DFT results

## Gd7Sc8RhO16 (space group C2/m)
r2SCAN meta-GGA results
volume of the unit cell: 1092 Å³
number of atoms in the cell: 64

## HfSnS2Te2 (space group P3m1)
HSE06+D3(BJ) results
unit cell volume: 153.3 Å³
number of atoms in the cell: 6

## Dy<sub>15</sub>AsO<sub>24</sub> (space group R3, rhombohedral)
r2SCAN meta-GGA results
unit cell volume (hexagonal axes, Z = 3): 1784 Å³

## KNa3Te2O6 (space group P-3)
GGA-PBEsol results
unit cell volume: 193.1 Å³
number of atoms in the cell: 12

## ZrScGa<sub>4</sub> (space group P6/mmm, hexagonal)
HSE06 hybrid DFT results
unit cell volume (6 atoms): 105.8 Å³

## Sr<sub>3</sub>Ga<sub>2</sub>O<sub>6</sub> (space group I4/mmm, tetragonal)
SevenNet-l3i5 (machine-learned potential) results
cell volume: 309.8 Å³
number of atoms in the cell: 22

## Na<sub>6</sub>MgF<sub>8</sub> (space group Fm-3m, cubic)
r2SCAN meta-GGA results
volume of the conventional unit cell (60 atoms): 765.6 Å³
volume per atom: 12.76 Å³

## La<sub>2</sub>Fe<sub>2</sub>CoPtB<sub>4</sub> (space group C222, orthorhombic)
HSE06 hybrid DFT results
cell volume: 279.3 Å³
number of atoms in the cell: 20

## Ta<sub>2</sub>NbWCo<sub>12</sub> (space group I4/mmm, tetragonal)
PET-OMAD-S (machine-learned potential) results
unit cell volume: 366.3 Å³
number of formula units Z: 2
volume per atom: 11.45 Å³

## Zr3Pt4As4 (space group I-42m)
r2SCAN meta-GGA results
volume of the conventional unit cell (22 atoms): 458.1 Å³
volume per atom: 20.82 Å³

## Sc<sub>2</sub>CBi (space group P6<sub>3</sub>/mmc, hexagonal)
r2SCAN+rVV10 results
unit cell volume: 148.9 Å³
number of formula units Z: 2

## 2H-GaS
rVV10 results
unit cell volume (Z = 4): 179.5 Å³

## Mg<sub>3</sub>ZnSn<sub>2</sub>O<sub>8</sub> (space group R-3m, rhombohedral)
r2SCAN meta-GGA results
cell volume (hexagonal axes): 475.4 Å³
number of formula units Z: 3

## Zn<sub>3</sub>FeAlO<sub>6</sub> (space group R3m, rhombohedral)
r2SCAN+U results
unit cell volume (hexagonal axes, Z = 3): 361.7 Å³

## Cs2AgIrCl6 (space group P-3m1, #164)
r2SCAN meta-GGA results
volume of the conventional unit cell: 299.1 Å³
number of atoms in the cell: 10

## LuAlF<sub>6</sub> (space group Fm-3m, cubic)
r2SCAN meta-GGA results
unit cell volume (Z = 4): 487.9 Å³

## Ga<sub>3</sub>RuC<sub>4</sub> (space group Immm, orthorhombic)
MACE-MPA-0 (machine-learned potential) results
conventional cell volume: 175.4 Å³
number of formula units Z: 2

## Al<sub>4</sub>P<sub>2</sub>AsSb (space group Pmm2, orthorhombic)
PET-OMat-S (machine-learned potential) results
cell volume V: 188.9 Å³
number of formula units Z: 1

## monoclinic K<sub>2</sub>TeCl<sub>6</sub>
HSEsol results
volume of the unit cell (Z = 2): 535.1 Å³
volume per atom: 29.73 Å³

## cubic BSb
GGA-PBEsol results
volume of the unit cell: 142.5 Å³
number of formula units Z: 4
volume per atom: 17.81 Å³

## HfPtO<sub>4</sub> (space group I4<sub>1</sub>md, tetragonal)
rev-vdW-DF2 results
conventional cell volume: 285.3 Å³
number of atoms in the cell: 24
volume per atom: 11.89 Å³

## BN (space group F-43m)
PBE+D2 results
unit cell volume: 47.11 Å³
number of atoms in the cell: 8

## Nb<sub>2</sub>WAl (space group P4/mmm, tetragonal)
GGA-PBEsol results
cell volume V (4 atoms): 66.21 Å³

## GaScO3 (space group Cm)
GGA-PBEsol results
unit cell volume: 223.7 Å³
number of formula units Z: 4

## In (space group Fm-3m, cubic)
r2SCAN meta-GGA results
unit-cell volume (4 atoms): 105.3 Å³

## B1 KH
PBE0 results
conventional cell volume (8 atoms): 182.6 Å³

## NbNi2Al3 (space group P4/mmm)
r2SCAN-L results
unit-cell volume: 80.09 Å³
number of formula units Z: 1

## Ba<sub>6</sub>Al<sub>4</sub>(B<sub>6</sub>O<sub>13</sub>)(B<sub>6</sub>O<sub>14</sub>)(BO<sub>3</sub>)<sub>2</sub> (space group P-1, triclinic)
PBE+D3 results
unit cell volume: 1438 Å³
number of atoms in the cell: 114

## Rb<sub>9</sub>Mg<sub>3</sub>H<sub>14</sub>F (space group I4/mcm, tetragonal)
r2SCAN meta-GGA results
conventional cell volume (108 atoms): 2251 Å³
volume per atom: 20.84 Å³

## CaPt<sub>3</sub>Al<sub>2</sub> (space group P6/mmm, hexagonal)
r2SCAN meta-GGA results
conventional cell volume (Z = 1): 105.8 Å³

## In<sub>2</sub>AlGa<sub>2</sub>As<sub>4</sub>Sb (space group Cm, monoclinic)
PET-OMat-S+D3(BJ) (machine-learned potential) results
conventional cell volume (20 atoms): 524.4 Å³

## Hg<sub>2</sub>ZnS<sub>3</sub> (space group Cmc2<sub>1</sub>, orthorhombic)
SevenNet-l3i5 (machine-learned potential) results
unit cell volume: 588.7 Å³
number of atoms in the cell: 24